| crystal | space group | system | functional | remark | lowest optical-branch frequency at the BZ center (negative for an imaginary mode) [1/cm] |
|---|---|---|---|---|---|
| KO3Br | R3m | at 1.5 GPa | PBEsol | - | 106.0 |
| ordered HgSe0.5Te0.5 | No. 115 | ε_[001] = -4.5%, uniaxial | LDA | - | 15.43 |
| layered LiRhO2 | - | uniaxially strained by +1.6% along [11-20], zero transverse strain | PET-OMat-S (machine-learned potential) | - | 105.3 |
| Mo2NbCN2 | No. 107 | - | SevenNet-l3i5 (machine-learned potential) | doubtful: it relaxed to a cell whose proportions differ from the given one's by over 8% | -68.45 |
| InBPSb | No. 156 | - | LDA | - | 58.26 |
| ordered In0.5Ga0.5Sb0.5P1.5 | No. 156 | - | PET-OMAD-S (machine-learned potential) | - | 54.96 |
| ordered ZnS0.5Se0.5 | No. 156 | - | SevenNet-0 (machine-learned potential) | - | 67.57 |
| InAu2Sb | P-6m2 | - | PET-MAD-S 1.6 (machine-learned potential) | - | 57.85 |